DFT results

## SrCaPd4Ge2 (P-6m2)
r²SCAN results
mean atomic volume: 20.7 Å³/atom

## Y<sub>2</sub>LuLaO<sub>6</sub> (#6), uniaxial strain ∥ [100]: +1%
GGA-PBEsol results
min. optical phonon freq. at Γ (imag. as negative): 80.43 1/cm
mean electronic dielectric constant ε<sub>∞</sub>: 4.640
static refractive index n(0) averaged over directions: 2.154

## Sr2CaO3 (P-3m1)
r²SCAN results
average static dielectric constant: 16.2
average polar phonon energy: 62 meV
mean phonon frequency: 30 meV

## RhFrF<sub>4</sub> (#15)
r²SCAN results
ΔE<sub>f</sub>: -2.23 eV per atom

## BiGaTeO6 (P312), Bi vacancy, in the growth that favours it most
r²SCAN with HSE06 band edges results
E<sub>form</sub> at the VBM (q = +1): 6.17 eV
E<sub>form</sub> at the VBM (q = -2): 7.57 eV
E<sub>form</sub> at the VBM (q = -3): 8.30 eV

## C6H3N3O2S (P21/c)
r²SCAN+rVV10 results
electron effective mass for density of states calculations: 8.3 m_e
effective density of states for electrons at T = 300 K: 6e+20 cm^-3
CB1–CB2 separation: 0.00 eV
effective hole mass: 6.0 m_e
m*<sub>DOS</sub>,h: 7.3 m_e
300 K effective density of valence-band states N<sub>V</sub>: 4.9e+20 cm^-3

## Pt<sub>4</sub>PdCo<sub>2</sub> (#107)
HSE results
computed energy band gap: 0.00 eV

## Ga<sub>2</sub>In<sub>2</sub>GeSiAs<sub>4</sub> (#44)
r²SCAN+rVV10 results
rigidity modulus: 41 GPa
Young's modulus E: 102 GPa

## AuPd<sub>8</sub>Fe<sub>2</sub> (#12), (001) slab, 11.8 Å thick layer
r²SCAN results
average DOS within approximately ±0.2 eV of the Fermi level: 0.592 states/eV per atom
DOS spin polarization near E<sub>F</sub>: -52.57 %
maximum spin magnetic moment on a single atom: 3.625 Bohr magnetons

## Cr<sub>5</sub>RaSe<sub>8</sub> (#12)
r²SCAN results
magnitude of m<sub>s</sub>(Cr) with SOC: 3.10 Bohr magnetons
total spin magnetic moment with spin-orbit coupling: 16.00 μB per formula unit

## NbTa<sub>3</sub>Li<sub>4</sub>O<sub>12</sub> (#146), hole carriers
HSE06 + spin-orbit coupling results
S (900 K, doping 1e+18 cm⁻³): 881 μV K⁻¹
S (900 K, doping 1e+19 cm⁻³): 683 μV K⁻¹
S (900 K, doping 1e+20 cm⁻³): 485 μV K⁻¹
S (900 K, doping 1e+21 cm⁻³): 290 μV K⁻¹

## Ba3SrAg4 (Pmm2)
r²SCAN results
imaginary dielectric function ε<sub>2</sub> (interband only) at 0.5 eV: 34
imaginary dielectric function ε<sub>2</sub> (interband only) at 0.75 eV: 33
imaginary dielectric function ε<sub>2</sub> (interband only) at 1 eV: 26
imaginary dielectric function ε<sub>2</sub> (interband only) at 1.25 eV: 19
imaginary dielectric function ε<sub>2</sub> (interband only) at 1.5 eV: 13
imaginary dielectric function ε<sub>2</sub> (interband only) at 2 eV: 8.4

## Ir<sub>4</sub>PbS<sub>8</sub> (#5)
r²SCAN results
energy above the convex hull: 0.0 meV/atom
E<sub>coh</sub>: 4.79 eV per atom
crystallographic density D<sub>x</sub>: 8.67 g/cc
SOC-corrected formation energy: -0.548 eV per atom

## VHg<sub>2</sub>O<sub>3</sub> (#2)
r²SCAN results
mean atomic volume: 16.6 Å³/atom

## CuAuK<sub>2</sub>Se<sub>2</sub> (#12)
r²SCAN results
static ε<sub>r</sub>: 8.1

## ScHf2Al3 (Imma)
r²SCAN results
scandium 3d occupation number per atom: 1.9
E<sub>F</sub>-referenced center of mass of the occupied Sc 3d partial DOS: -1.66 eV
hafnium 5d occupation number per atom: 3.2
E<sub>F</sub>-referenced center of mass of the occupied Hf 5d partial DOS: -1.97 eV
aluminum 3p occupation number per atom: 2.3
E<sub>F</sub>-referenced center of mass of the occupied Al 3p partial DOS: -2.86 eV